First-principles data

| Compound | Symmetry | Functional | Mean shortest distance from S to any other atom [Å] |
|---|---|---|---|
| Si2Sb2Te3S3 | #1 | rev-vdW-DF2 | 2.168 |